Q: What does LAK give for rock-salt SrS in Fm-3m?
A: The volume of the unit cell (Z = 4) is 224.4 Å³.

Q: What does r2SCAN give for MgSn2O5 in C2/c?
A: The unit cell volume (Z = 4) is 380.8 Å³.

Task: estimate the PET-OMat-S (machine-learned potential) result for SrCaZnGa in Amm2 (remark: doubtful: it relaxed to a cell whose proportions differ from the given one's by over 8%).
Answer: unit-cell volume (Z = 2) 234.3 Å³

Q: What does rev-vdW-DF2 give for NbS<sub>2</sub> in R-3m?
A: The unit-cell volume (hexagonal axes, Z = 3) is 175.8 Å³.

Q: What does r2SCAN give for Y<sub>2</sub>RhPt<sub>3</sub>In<sub>2</sub> in P3m1?
A: The unit cell volume (8 atoms) is 159.8 Å³.

Q: What does rev-vdW-DF2 give for ScSb<sub>3</sub>Se<sub>4</sub>TeS in Pm?
A: The cell volume is 272.3 Å³, the number of formula units Z is 1 and the volume per atom is 27.23 Å³.

Task: estimate the r2SCAN result for InSb<sub>2</sub>O<sub>4</sub>Cl in P4/mmm.
Answer: unit cell volume (8 atoms) 120.9 Å³

Q: What does r2SCAN give for Ti2Si3O10 in Fdd2?
A: The unit cell volume (120 atoms) is 1456 Å³.

Task: estimate the PBE+D3 result for Sr<sub>2</sub>HgP<sub>2</sub> in Ibam.
Answer: unit cell volume (20 atoms) 542.5 Å³

Q: What does PET-MAD-S 1.6 (machine-learned potential) give for La<sub>3</sub>RhCd<sub>3</sub>Sn<sub>2</sub> in P-62m?
A: The unit-cell volume (Z = 1) is 237.8 Å³.

Task: estimate the r2SCAN result for Ti<sub>4</sub>NbAl in Pmma.
Answer: cell volume V 407.5 Å³, number of atoms in the cell 24 and volume per atom 16.98 Å³

Task: estimate the LDA result for Co<sub>4</sub>Ti<sub>3</sub>Fe in Im-3m (remark: doubtful).
Answer: unit cell volume 186.1 Å³ and number of atoms in the cell 16

Task: estimate the MACE-MPA-0 (machine-learned potential) result for AlNbO4 in I-4m2.
Answer: unit-cell volume (12 atoms) 143.7 Å³

Task: estimate the r2SCAN result for hexagonal NiSe in P6<sub>3</sub>/mmc.
Answer: volume of the conventional unit cell 60.83 Å³, number of formula units Z 2 and volume per atom 15.21 Å³

Task: estimate the PBE result for TaWMo in P3m1.
Answer: unit cell volume (Z = 1) 49.74 Å³

Q: What does HSEsol give for InAlAsSb in P222<sub>1</sub>?
A: The unit cell volume is 223.6 Å³ and the number of atoms in the cell is 8.